First-principles data

According to r²SCAN+rVV10, harmonic, Ba2PI (space group R-3m) has a top of the phonon spectrum by r2SCAN of 248 cm⁻¹, a most imaginary phonon (negative, or 0 if there is none) by r2SCAN of 0 cm⁻¹, a frequency of the lowest optical phonon at the zone's centre by r2SCAN with dispersion forces (negative if imaginary) of 61 cm⁻¹, a harmonic heat capacity at 298 K by r2SCAN of 97.2 J/(mol K), a mean frequency of Ba's vibrations by r2SCAN of 83 cm⁻¹ and a root-mean-square displacement of Ba along one axis at 298 K by r2SCAN with dispersion forces of 0.114 Å.